Crystal & Space group & Method & Result \\
\hline
C₉H₄MnN₂O₄ & P2₁/c & r²SCAN+rVV10 & mean-field critical temperature 44 K; Curie–Weiss temperature -44 K; width of the magnon spectrum 4.5 meV; maximum spin-wave velocity 2.0 km s⁻¹ \\
CsAgInF₆ & Imma & r2SCAN & mean-field critical temperature 334 K; Curie–Weiss temperature -372 K; width of the magnon spectrum 163 meV; maximum spin-wave velocity 93 km s⁻¹ \\
RbKCrO₃ & P1̄ & r²SCAN+U & mean-field critical temperature 128 K; Curie–Weiss temperature 128 K; width of the magnon spectrum 66 meV \\
RaMn₂As₂ & I4/mmm & r2SCAN & mean-field critical temperature 1130 K; Curie–Weiss temperature -2390 K; maximum spin-wave velocity 36 km s⁻¹ \\